Calculated properties

Crystal & Space group & Theory & ε$_1$ at 633 nm & ε$_2$ at 633 nm \\
\hline
intermetallic Nb$_2$Zn$_3$Al & R-3m & r2SCAN & 6.1 & 18 \\
intermetallic Cu$_2$AuGa$_2$ & C2/m & r2SCAN & -15 & 19 \\
titanium vanadium hydride (Ti$_4$VH$_{10}$) & I4/m & r2SCAN & -3.6 & 18 \\
NdRuSi3 & I4mm & r2SCAN & 2.1 & 25 \\